DFT results

Calculations on orthorhombic YMg<sub>14</sub>Mn (space group Amm2, orthorhombic) with r2SCAN meta-GGA yield a J<sub>s</sub> of 0.13 T and a spin polarization at E<sub>F</sub> of -10 %.
Calculations on triclinic LiCrV(P<sub>2</sub>O<sub>7</sub>)<sub>2</sub> (space group P1, triclinic) with r²SCAN+U yield a J<sub>s</sub> of 0.19 T.
With r2SCAN meta-GGA, we obtain for monoclinic CoMn<sub>4</sub>O<sub>8</sub> (space group C2/m, monoclinic) a J<sub>s</sub> of 0.25 T and a spin polarization at E<sub>F</sub> of 100 %.
Calculations on rhombohedral TlNi<sub>2</sub>IrO<sub>6</sub> (space group R3, rhombohedral) with r²SCAN+U yield a J<sub>s</sub> of 0.21 T and a spin polarization at E<sub>F</sub> of 100 %.
With r²SCAN+U, we obtain for Ag7MnF12 (space group P-1) a J<sub>s</sub> of 0.085 T and a spin polarization at E<sub>F</sub> of 95 %.
With r2SCAN meta-GGA, we obtain for tetragonal ScNi<sub>15</sub>Zn<sub>4</sub> (space group P4/mmm, tetragonal) a J<sub>s</sub> of 0.34 T and a spin polarization at E<sub>F</sub> of -64 %.
Calculations on RbPuO(AsO4) (space group C2/c) with r²SCAN+U yield a J<sub>s</sub> of 0.35 T.
With r2SCAN meta-GGA, we obtain for tetragonal V<sub>4</sub>MnFe<sub>3</sub> (space group P4/mmm, tetragonal) a J<sub>s</sub> of 0.30 T and a spin polarization at E<sub>F</sub> of 45 %.